Computed values

[PBEsol] trigonal Cd₂MgTe₈Zn₅ (space group P3m1) (remark: doubtful: two programs disagree under PBEsol): direction-averaged hole mass mh (harmonic mean) = 0.259 m_0